First-principles data

| formula | space group | theory | electron effective mass along a direction 18° from [101] [m₀] | electron effective mass along b [m₀] | electron effective mass along a direction 17° from [101̄] [m₀] |
|---|---|---|---|---|---|
| iron(III) tantalate (FeTaO₄) | C2/m, No. 12 | r²SCAN+U | 7.2 | 8.4 | 15 |